tetragonal Fe4Co2NiIr in P4mm, no. 99 was studied in DFT (r2SCAN), where its largest atomic magnetic moment equals 3.23 Bohr magnetons, its μ_0M_s equals 2.15 T, its absolute value of the spin polarization at EF equals 66 % and its energy advantage of parallel spin alignment over the best alternative arrangement equals 7 meV per magnetic atom.

trigonal HfWSi in P3m1, no. 156 was studied in DFT (PBE), where its E_form equals 0.05 eV/atom.

monoclinic CaBr2 in C2/c, no. 15 was studied in DFT (r2SCAN), where its crystallographic density Dx equals 3.12 g cm⁻³, its ΔE vs. competing phases equals 15 meV/atom and its cohesive energy equals 3.88 eV/atom. When CaBr2 (Pnnm) is measured, the cohesive energy is 3.76 eV per atom (heats of formation). When CaBr2 (orthorhombic, Pnnm) is measured, the density is 3.353 g/cm³ (298 K).

Within DFT (r2SCAN), monoclinic B3AsO6 in C2, no. 5 is found to have a crystallographic density Dx of 3.14 g cm⁻³, a ΔE vs. competing phases of 8 meV/atom and a cohesive energy of 6.06 eV/atom.

Within DFT-LDA, Na3ScIn2S6 in C2/m (remark: doubtful) is found to have a directionally averaged hole effective mass (harmonic mean) of 1.061 mₑ.

cubic PbTe in Fm-3m, no. 225 (using the CaTe cell parameters) was studied in DFT (PBE), where its computed E_gap equals 0.66 eV. In the lab, unstrained PbTe (rock salt, Fm-3m) shows a band gap of 0.32 eV (300 K).

hexagonal RbMnH3 in P63/mmc, no. 194 was studied in DFT (r2SCAN), where its crystallographic density Dx equals 2.91 g cm⁻³ and its cohesive energy equals 2.37 eV/atom.

Within hybrid DFT (HSE06), orthorhombic Cs4ZnSbCl3 in Pmn21, no. 31 is found to have an E_form of -1.52 eV/atom.

hexagonal CoAuO2 in P63/mmc, no. 194 was studied in r²SCAN with spin-orbit coupling, where its E_inv (r2SCAN, negative for inverted bands) equals 1.55 eV.

Within DFT (r2SCAN), tetragonal ScZr2Zn in P4/mmm, no. 123 is found to have an atomic volume of 20.6 Å3/atom.

Within r²SCAN, of the electrons alone, at long wavelengths, monoclinic Na2MoO3S in P21/m, no. 11 is found to have a birefringence of 0.118 and an optical refractive index of 1.755.

Eu7O7Br4 in R3m was studied in DFT (PBE), where its atomic volume equals 21.4 Å3/atom.